First-principles data

LiC (Immm, #71) | PBE+D3 | cell volume V 92.56 Å³ | number of formula units Z 4
C9H10N4O2S (P-1, #2) | r2SCAN+rVV10 | unit-cell volume (Z = 2) 489.8 Å³ | volume per atom 9.420 Å³
NbWMo4 (Cmmm) | DFT (PBEsol) | volume of the conventional unit cell (12 atoms) 188.3 Å³
Pt3HgO6 (Cmmm) | rSCAN | cell volume (Z = 2) 239.9 Å³ | volume per atom 11.99 Å³
HfNBr (Pmmn) | HSE06+D3(BJ) | unit cell volume 122.6 Å³ | number of atoms in the cell 6
PbTaP (P4/nmm, #129) | HSE03 | unit cell volume 120.1 Å³ | number of atoms in the cell 6
Al8As3Sb5 (R3m, #160) | DFT (PBEsol) | unit cell volume (hexagonal axes) 1289 Å³ | number of formula units Z 3
ScAlO3 perovskite (Pnma) | r2SCAN meta-GGA | conventional cell volume 185.6 Å³ | number of formula units Z 4 | volume per atom 9.280 Å³
SnCo2Fe4Si (P-4m2, #115) | HSE06 hybrid DFT (remark: doubtful) | volume of the unit cell 101.3 Å³ | number of formula units Z 1
MnP-type molybdenum monoarsenide (Pnma, #62) | PET-OMat-S (machine-learned potential) | conventional cell volume (8 atoms) 131.8 Å³ | volume per atom 16.47 Å³
MoNbZr2C3 (R3m, #160) | r2SCAN meta-GGA | cell volume V (hexagonal axes, Z = 3) 275.7 Å³
AlIn3SbN3 (Pmm2, #25) | r2SCAN meta-GGA | unit cell volume (Z = 1) 143.9 Å³ | volume per atom 17.99 Å³
Ga8Ag3Ca3 (Immm, #71) | r2SCAN meta-GGA | unit cell volume 541.8 Å³ | number of atoms in the cell 28
CuAl (P4/mmm, #123) | DFT (PBEsol) | volume of the conventional unit cell (2 atoms) 26.04 Å³
MgIn2GeN4 (I-42m) | PET-OMat-S (machine-learned potential) | unit cell volume (Z = 2) 224.4 Å³
3R-molybdenum ditelluride | rVV10 | unit-cell volume (hexagonal axes, 9 atoms) 239.8 Å³
NaCl-type strontium oxide | optPBE-vdW | volume of the conventional unit cell 141.1 Å³ | number of formula units Z 4 | volume per atom 17.64 Å³
CuAgRbBr4 (I-4m2, #119) | DFT (PBEsol) | conventional cell volume 476.2 Å³ | number of formula units Z 2
B3As2Sb (P3m1, #156) | r2SCAN meta-GGA | cell volume 91.18 Å³ | number of atoms in the cell 6
AgCoCuNb (Pmmm, #47) | DFT (PBEsol) | unit cell volume (Z = 1) 55.46 Å³
InCo2Ti (Fm-3m, #225) | MS1 (remark: doubtful) | unit cell volume 224.7 Å³ | number of formula units Z 4 | volume per atom 14.04 Å³
Hf2N (dihafnium nitride) (I41/amd, #141) | DFT (PBEsol) | cell volume V 182.2 Å³ | number of atoms in the cell 12 | volume per atom 15.19 Å³
SeO2 (P41212) | r2SCAN+rVV10 | volume of the unit cell 167.2 Å³ | number of atoms in the cell 12 | volume per atom 13.93 Å³
Be2WC2 (P-3m1, #164) | r2SCAN meta-GGA | cell volume 121.6 Å³ | number of formula units Z 3